| compound | space group | system | method | average surface energy [J m-2] | half the trace of the mean surface stress tensor (tensile positive) [N/m] |
|---|---|---|---|---|---|
| Sn3BiAs4 | #65 | (110) surface, 2 As termination above 2 Sn and, on the other side, SnBi termination above 2 As | r2SCAN+rVV10 | 0.64 | 1.8 |